DFT results

According to r2SCAN meta-GGA, ZrFeRhGa (space group F-43m, no. 216) (P = 9 GPa) has a lowest zone-centre optic mode frequency (negative when imaginary) of 207.9 cm^-1.

At the DFT (PBEsol) level, VRuPtPd (space group Pmmm, no. 47) (at the lattice parameters of TaRuPtPd) shows a lowest zone-centre optic mode frequency (negative when imaginary) of -107.8 cm^-1.

According to r2SCAN meta-GGA, AuAlS2 (space group C2/c, no. 15) (+1.5% (001) biaxial strain, out-of-plane dimension fixed) has a lowest zone-centre optic mode frequency (negative when imaginary) of 55.48 cm^-1, an average electronic part of the relative permittivity of 7.623 and a directionally averaged long-wavelength refractive index of 2.761.

At the DFT (PBEsol) level, In2AlSb3 (space group P3m1, no. 156) shows a lowest zone-centre optic mode frequency (negative when imaginary) of 23.41 cm^-1.

According to r2SCAN meta-GGA, tin diselenide (SnSe2) (space group I-42d, no. 122) (uniaxial strain ∥ [110]: -4.5%, transverse dimensions constant) has a lowest zone-centre optic mode frequency (negative when imaginary) of 43.13 cm^-1.

At the DFT (PBEsol) level, Hf2TaVC4 (space group I4/mmm) shows a lowest zone-centre optic mode frequency (negative when imaginary) of 160.2 cm^-1.

According to DFT (PBEsol), LaEuPo2 (space group P4/mmm, no. 123) has a lowest zone-centre optic mode frequency (negative when imaginary) of 37.20 cm^-1.

At the DFT (PBEsol) level, K2YO6I (space group Fm-3m) shows a lowest zone-centre optic mode frequency (negative when imaginary) of 101.5 cm^-1, an average electronic part of the relative permittivity of 3.723, a directionally averaged long-wavelength refractive index of 1.929 and a birefringence (ne − no) of 0.000.

According to HISS, MnPd2Pt (space group P4/mmm, no. 123) has a lowest zone-centre optic mode frequency (negative when imaginary) of 133.0 cm^-1.

According to r2SCAN meta-GGA, CaMgSeS (space group Amm2, no. 38) (uniaxially strained by -2.4% along [010]) has a lowest zone-centre optic mode frequency (negative when imaginary) of -118.5 cm^-1.

According to DFT (PBEsol), Y2PtCu (space group P4/mmm, no. 123) has a lowest zone-centre optic mode frequency (negative when imaginary) of 29.20 cm^-1, an ab-plane electron-phonon resistivity at room temperature of 21.31 μΩ·cm, a c-axis resistivity due to electron-phonon scattering at room temperature of 16.49 μΩ·cm, a total EPC strength λ of 0.525 and an electron mean free path at room temperature of 5.418 nm.

At the PET-OMAD-S (machine-learned potential) level, V2Ir3 (space group Immm, no. 71) (P = 12 GPa) shows a lowest zone-centre optic mode frequency (negative when imaginary) of 83.07 cm^-1.

Experimentally, BaCO3 (Pnma) at ambient pressure has a refractive index of 1.6 (pigment). At the DFT (PBEsol) level, monoclinic barium carbonate (space group P21/m, no. 11) (P = 12 GPa) shows a lowest zone-centre optic mode frequency (negative when imaginary) of 107.2 cm^-1, an average electronic part of the relative permittivity of 3.592 and a directionally averaged long-wavelength refractive index of 1.895.

According to r2SCAN meta-GGA, ordered In0.25Ga0.25Al0.5Sb0.75As0.25 (space group Cm, no. 8) has a lowest zone-centre optic mode frequency (negative when imaginary) of 62.47 cm^-1.

According to rVV10, Cu2SnBr6 (space group R-3, no. 148) has a lowest zone-centre optic mode frequency (negative when imaginary) of 46.09 cm^-1.

According to CHGNet 0.3.0+D3(BJ) (machine-learned potential), ordered In0.25Ga0.75P0.75As0.25 (space group R3m, no. 160) (ε_biax = -0.5% in the (0001) plane) has a lowest zone-centre optic mode frequency (negative when imaginary) of 24.03 cm^-1.